DFT results

## monoclinic ZrTa5C6 (C2/m)
PBE results
conventional cell volume: 275.5 Å³
number of formula units Z: 2
volume per atom: 11.48 Å³

## tetragonal Ti3Ni (P4/mmm)
rMS-RPBEl results
conventional cell volume: 61.27 Å³
number of formula units Z: 1